compound; space group; method; result
Pd2Se3; R-3m; r2SCAN+rVV10; "unit cell volume (hexagonal axes) 284.5 Å³; number of formula units Z 3"
Cs3H2F; Cmcm; DFT-r2SCAN; "unit cell volume 724.5 Å³; number of atoms in the cell 24; volume per atom 30.19 Å³"
silver titanium sulfide Ag₃TiS₄; P-43m, no. 215; r2SCAN+rVV10; unit cell volume (8 atoms) 212.8 Å³
ordered CaHf₀.₅Zr₀.₅As₂; P2/m, no. 10; MS-PBEl; unit cell volume (8 atoms) 185.9 Å³